Crystal & Symmetry & Theory & Formation energy [eV/atom] \\
\hline
CuF$_{6}$GeLi & P$\bar{3}$1c & r2SCAN & -2.44 \\
RhScZn$_{4}$ & F$\bar{4}$3m & PET-OMAD-S (machine-learned potential) & -0.48 \\